At the r2SCANh level, Li2TeO3 (space group Cc, #9) shows a volume of the unit cell (Z = 4) of 299.8 Å³.
At the PBE level, W3GaN (space group Pm-3m, #221) shows a volume of the unit cell of 69.66 Å³, a number of formula units Z of 1 and a volume per atom of 13.93 Å³.
At the PBE level, Cs4PCl (space group P-6m2, #187) shows a volume of the unit cell (Z = 1) of 272.2 Å³ and a volume per atom of 45.37 Å³.
According to PBEsol, In4Sn4Bi3Sb (space group P-43m, #215) has a volume of the unit cell of 387.9 Å³ and a number of formula units Z of 1.
According to MACE-MPA-0 (machine-learned potential), La5SbBi4 (space group I4/m) has a volume of the unit cell of 736.2 Å³ and a number of atoms in the cell of 20.
According to r2SCAN, In4B3P7 (space group Imm2) has a volume of the unit cell of 523.3 Å³ and a number of formula units Z of 2.
At the PBEsol level, LuAlGa2O6 (space group Cm, #8) shows a volume of the unit cell (Z = 2) of 235.3 Å³.
At the AM05 level, LiNb2O5 (space group Cmcm, #63) shows a volume of the unit cell (Z = 4) of 401.5 Å³ and a volume per atom of 12.55 Å³.
At the r2SCAN level, CaMnBeP2 (space group P21/c, #14) shows a volume of the unit cell (20 atoms) of 354.2 Å³.
At the LDA level, Sc6Bi4SeS (space group C2/m, #12) shows a volume of the unit cell of 545.8 Å³ and a number of formula units Z of 2.
At the SevenNet-0 (machine-learned potential) level, HfNbMo (space group Imma) shows a volume of the unit cell (Z = 4) of 231.7 Å³.
According to r2SCAN, Sc2ZnS (space group R-3m) has a volume of the unit cell (hexagonal axes) of 228.1 Å³, a number of atoms in the cell of 12 and a volume per atom of 19.01 Å³.
At the SevenNet-0 (machine-learned potential) level, In2AlP3 (space group Cm) shows a volume of the unit cell (24 atoms) of 584.0 Å³.
According to RPBE, loellingite FeAs2 has a volume of the unit cell (Z = 2) of 94.01 Å³ and a volume per atom of 15.67 Å³.
According to r2SCAN+rVV10, Tl2PbF4 (space group P4/nmm, #129) has a volume of the unit cell of 256.9 Å³ and a number of atoms in the cell of 14.
According to r2SCAN, Na2CaBi2Nb4O15 (space group Cmc21) has a volume of the unit cell (96 atoms) of 1230 Å³.
At the r2SCAN level, Eu2Ir2GaC (space group Immm, #71) shows a volume of the unit cell (Z = 2) of 247.8 Å³.
At the PET-OMat-S (machine-learned potential) level, ScTaMn4 (space group P4/mmm, #123) shows a volume of the unit cell (Z = 1) of 85.48 Å³.
At the r2SCAN level, Hf2Ti4TaNb2 (space group P-1) shows a volume of the unit cell of 168.9 Å³, a number of formula units Z of 1 and a volume per atom of 18.77 Å³.
According to SOGGA, MgZrSb (space group P4/nmm, #129) has a volume of the unit cell (6 atoms) of 135.3 Å³.
According to r2SCAN, isoferroplatinum (FePt3) has a volume of the unit cell (4 atoms) of 58.60 Å³ and a volume per atom of 14.65 Å³.
At the r2SCAN level, Fe2Cr3O12 (space group P21/c, #14) shows a volume of the unit cell of 969.7 Å³ and a number of formula units Z of 4.
At the EAM (force field) level, Pt7Ni2 (space group P-31m, #162) shows a volume of the unit cell of 126.4 Å³, a number of formula units Z of 1 and a volume per atom of 14.05 Å³.
At the MACE-MPA-0 (machine-learned potential) level, NaAuO2 (space group C2/m, #12) shows a volume of the unit cell (8 atoms) of 114.2 Å³.